First-principles data

## MoFeB$_{2}$ (space group Amm2, orthorhombic)
DFT-LDA results
net magnetic moment: 1.60 μB/formula unit

## MoHf$_{3}$N$_{6}$ (space group P1, triclinic)
r2SCAN meta-GGA results
net magnetic moment: 0.00 μB/formula unit

## Cd$_{2}$CuZr$_{6}$ (space group P-62m, hexagonal)
DFT (PBEsol) results
net magnetic moment: 0.00 μB/formula unit

## Mg3SiPN5 (space group P63mc)
r²SCAN+rVV10 results
net magnetic moment: 0.00 μB/formula unit